A random alloy of Ge0.375Sn0.625S [Pnma] was studied in hybrid DFT (HSE06), where its band gap to the lowest conduction state at the zone centre (Γ) equals 1.59 eV, its band gap from the valence band maximum to the conduction band edge near k = (0, 0.38, 0.22) equals 1.65 eV and its band gap from the valence band maximum to the conduction band edge near k = (0, 0.48, 0.09) equals 1.68 eV. Within hybrid DFT (HSE06), a chemically disordered alloy of CuIn0.1Sc0.9O2 [R-3m] is found to have a band gap to the lowest conduction band at (0.5, 0, 0.5) on the Brillouin zone boundary of 3.65 eV. A chemically disordered alloy of Cu2SiSe0.75S2.25 [Cc] was studied in hybrid DFT (HSE06), where its band gap to the lowest conduction band at (0, 1, 0) on the Brillouin zone boundary equals 2.37 eV, its band gap to the lowest conduction band at (0.5, 0.5, −0.5) on the Brillouin zone boundary equals 2.46 eV and its band gap from the valence band maximum to the conduction band edge near k = (0.6, 0, −0.59) equals 2.53 eV.